DFT results

tetragonal SrPtZnGe2 in I-4m2, no. 119
functional: DFT (r2SCAN)
quadrupole coupling size (Zn): 3.12 MHz
highest NQR line (Zn): 0.937 MHz
field gradient Vzz (Ge): 5.67 ×10²¹ V/m²
quadrupole coupling size (Ge): 26.9 MHz
highest NQR line (Ge): 4.47 MHz

monoclinic CsPt(HF2)F4 in C2, no. 5
functional: DFT (r2SCAN)
nearest neighbours (H–F): 1.15 Å
nearest neighbours (Pt–F): 1.89 Å
nearest neighbours (Cs–F): 2.98 Å

RhSb2 in P21/c, +2.4% uniaxial strain along [100], other dimensions held
functional: DFT-PBEsol
calculated band gap: 0.00 eV

monoclinic ordered CuGaS0.5Te1.5 in C2, no. 5
functional: r²SCAN+D3(BJ)-ATM
electron effective mass: 0.10 electron masses

NbOCl3 in P42/mnm
functional: r²SCAN with spin–orbit coupling
valence spin splitting: 0.00 meV
valence spin splitting coefficient α: 0.00 eV Å
conduction spin splitting: 0.00 meV
conduction spin splitting coefficient α: 0.00 eV Å

YFeCd5 in P4/mmm, +1.6% biaxial strain in the (110) plane
functional: DFT-PBEsol
remark: not the ground state
density of states within about 0.4 eV of the Fermi level: 0.862 states/eV per atom
largest spin moment on one atom: 2.582 μB
energy relative to the unstrained cell: 3.625 meV/atom
mean in-plane stress, positive in tension: 1.546 GPa

Fm-3m KF(100) on I-42d SiO2(100)
functional: r²SCAN+rVV10
shortest distance across: 1.61 Å

monoclinic Sr2BiScO6 in P2_1/c, no. 14, at T = 600 K
functional: DFT (r2SCAN)
lattice thermal conductivity within one 100 nm grain (a): 1.7 W/(m K)
lattice thermal conductivity within one 100 nm grain (b): 1.6 W/(m K)
lattice thermal conductivity within one 100 nm grain (c): 1.8 W/(m K)

monoclinic Sr2MgTeO6 in C2/m, no. 12
functional: DFT (r2SCAN)
nearest neighbours (Te–O): 1.92 Å
nearest neighbours (Mg–O): 2.06 Å
nearest neighbours (Sr–O): 2.57 Å

cubic V6FeGa in Pm-3, no. 200
functional: DFT (r2SCAN)
electrons per atom (filled shells, V 3d): 4.0
band centre from the Fermi level (filled shells, V 3d): -1.71 eV
electrons per atom (filled shells, Fe 3d): 6.8
band centre from the Fermi level (filled shells, Fe 3d): -2.45 eV
electrons per atom (filled shells, Ga 4s): 1.2
band centre from the Fermi level (filled shells, Ga 4s): -7.57 eV

monoclinic Sr2PtSi2 in C2/m, no. 12
functional: DFT (r2SCAN)
plasma frequency: 3.42 eV
rms Fermi velocity: 4.83 ×10⁵ m/s
resistivity times mean free path: 21.9 ×10⁻¹⁶ Ω m²
lowest plasma frequency: 1.81 eV
highest plasma frequency: 4.32 eV
resistivity times mean free path along best axis: 13.6 ×10⁻¹⁶ Ω m²

tetragonal Ti2IrPtNi2Ga2 in P-4m2, no. 115
functional: PET-OMat-S (machine-learned potential)
remark: without LO-TO splitting
highest zone-center phonon: 289 cm⁻¹

cubic ZrCu4Ag in F-43m, no. 216
functional: DFT (r2SCAN)
resistivity rise at 300 K: 0.36 % per K
resistivity at 77 K: 4.8 μΩ cm
resistivity of 8nm wire along best of three axes at 300 K: 43 μΩ cm
current weighted mean free path at 300 K: 4.2 nm
Drude lifetime at 300 K: 9.2 fs
electronic thermal conductivity by Wiedemann Franz at 300 K: 24 W/(m K)

triclinic HfS2Br2 in P-1, no. 2
functional: r²SCAN+rVV10
electron mass (at 11° from c): 1.9 m_e
electron mass (at 14° from [1−10]): 3.9 m_e
electron mass (at 13° from [11−1]): 17 m_e

rhombohedral calcium uranate (CaUO4) in R-3m, no. 166
functional: DFT (r2SCAN)
electron density of states mass: 14 m_e
effective density of conduction states at 300 K: 1.3e+21 per cm³
distance to the next conduction band: 0.09 eV
hole mass: 2.2 m_e
hole density of states mass: 7.7 m_e
effective density of valence states at 300 K: 5.3e+20 per cm³

rhombohedral Fe3Ni in R-3m, no. 166
functional: DFT (r2SCAN)
volume: 11.5 Å³ per atom

tetragonal Cs2SeBr2F4 in I4/mmm, no. 139
functional: hybrid DFT (HSE06)
calculated band gap: 2.27 eV

monoclinic vanadia (V2O5) in C2/m, no. 12, mobile electrons
functional: r²SCAN with spin–orbit coupling
Seebeck coefficient at 600 K (doping 1e+18 per cm³): -726 μV/K
Seebeck coefficient at 600 K (doping 1e+19 per cm³): -527 μV/K
Seebeck coefficient at 600 K (doping 1e+20 per cm³): -331 μV/K
Seebeck coefficient at 600 K (doping 1e+21 per cm³): -148 μV/K

ReSi3 gate on a-ZrO2
functional: DFT (r2SCAN)
remark: a learned potential made the glass
work function of the parted electrode: 4.727 eV
unrelaxed work of separation: 2.072 J/m²

BaTa gate on a-SiO2
functional: r²SCAN with HSE06 band edges
remark: a learned potential made the glass; doubtful
hole barrier: 6.422 eV

rhombohedral ScZn3GaSe6 in R3m, no. 160
functional: r²SCAN+D3(BJ)
lowest optical phonon at the zone centre (negative if imaginary): 27.70 cm⁻¹

C15 Laves phase BaPd2, mobile electrons
functional: HSE06 with spin–orbit coupling
highest power factor over relaxation time (300 K): 11 ×10¹⁰ W/(m K² s)
highest power factor over relaxation time (600 K): 34 ×10¹⁰ W/(m K² s)
highest power factor over relaxation time (900 K): 49 ×10¹⁰ W/(m K² s)

Sr8CaHg7S16 in P-1
functional: DFT (r2SCAN)
electronic permittivity by r2SCAN: 5.18

hexagonal Hf2CrB6 in P6/mmm, no. 191
functional: DFT (r2SCAN)
quadrupole coupling size (Cr): 9.31 MHz
highest NQR line (Cr): 4.66 MHz
field gradient Vzz (B): -0.51 ×10²¹ V/m²
field gradient's asymmetry (B): 0.16
quadrupole coupling size (B): 0.505 MHz
highest NQR line (B): 0.253 MHz